DFT results

compound; symmetry; system; method; result
As2BaIn2; No. 10; valence-band holes; HSE06 + spin-orbit coupling; "Seebeck coefficient S at T = 300 K and doping concentration 1e+18 cm⁻³ 391 μV K⁻¹; Seebeck coefficient S at T = 300 K and doping concentration 1e+19 cm⁻³ 209 μV K⁻¹; Seebeck coefficient S at T = 300 K and doping concentration 1e+20 cm⁻³ 73 μV K⁻¹"
BT4; No. 59; -; PBEsol+DMFT; "highest long-lived on-site d-electron moment in the paramagnetic (PM) phase 0.018 Bohr magnetons; maximum equal-time d-shell moment 1.185 Bohr magnetons"
S4Sc3; No. 65; -; GGA-PBEsol; cell volume per atom 19 Å³ per atom
Bi2MgSr2; No. 36; -; r2SCAN and r2SCAN+rVV10; largest ωLO among the polar modes 248 1/cm